According to HSEsol+SOC, Li3Te2 [P4mm] has a unit-cell volume (Z = 1) of 117.4 Å³.

At the MACE-MPA-0 (machine-learned potential) level, orthorhombic Ti₃InC [Cmmm, no. 65] shows a unit cell volume (Z = 4) of 318.7 Å³.

At the r²SCAN level, trigonal BiHg₂Zr₄N₃ [P-3m1, no. 164] shows a volume of the conventional unit cell (10 atoms) of 169.9 Å³.

At the GFN1-xTB (tight binding) level, rhombohedral AlB₃P₄ [R3m, no. 160] shows a unit-cell volume (hexagonal axes) of 341.2 Å³ and a number of atoms in the cell of 24.

At the r²SCAN level, HoRh3B2 [P6/mmm] shows a unit cell volume of 77.88 Å³, a number of atoms in the cell of 6 and a volume per atom of 12.98 Å³.

At the GGA-PBEsol level, gallium(III) phosphide shows a unit cell volume (8 atoms) of 160.7 Å³ and a volume per atom of 20.09 Å³.

According to PBE+D3, GdCd4O(BO3)3 [Cm] has a volume of the unit cell (Z = 2) of 438.1 Å³ and a volume per atom of 12.17 Å³.

At the GGA-PBEsol level, trigonal Zn₂BeCd₃Se₆ [P3m1, no. 156] shows a conventional cell volume (12 atoms) of 291.6 Å³.